First-principles data

crystal, space group, case, experiment, theory, total magnetic moment per atom [μB per atom]
MgMnCo2, No. 123, "-2.25% biaxial strain in the (001) plane, other dimensions held", -, r²SCAN+rVV10, 0.95
MnNi2Ga, No. 225, -, saturation moment per atom = 1.04 μB, WC, 0.99